## CoBO$_{3}$ in P$\bar{1}$
r2SCAN+U results
band gap pressure coefficient: 19.5 meV/GPa
calculated change in band gap per unit volumetric strain: -0.97 eV
calculated dE_g^dir/d ln V: -0.91 eV
normalized volume derivative of the magnetic moment, (V/M)(dM/dV): 0.04
bulk modulus B: 49.8 GPa

## Cs$_{2}$NaCeCl$_{6}$ in Fm$\bar{3}$m
r2SCAN+U results
band gap pressure coefficient: -2.6 meV/GPa
calculated change in band gap per unit volumetric strain: 0.05 eV
calculated dE_g^dir/d ln V: 0.05 eV
normalized volume derivative of the magnetic moment, (V/M)(dM/dV): 0.01
bulk modulus B: 20.2 GPa

## Sr6Ir5O15 in R32
r²SCAN results
band gap pressure coefficient: 10.2 meV/GPa
calculated change in band gap per unit volumetric strain: -1.02 eV
calculated dE_g^dir/d ln V: -0.81 eV
bulk modulus B: 99.9 GPa

## NiAu$_{2}$GaO$_{6}$ in C2/c
r2SCAN+U results
band gap pressure coefficient: 27.9 meV/GPa
calculated change in band gap per unit volumetric strain: -4.03 eV
calculated dE_g^dir/d ln V: -4.01 eV
normalized volume derivative of the magnetic moment, (V/M)(dM/dV): 1.32
bulk modulus B: 144 GPa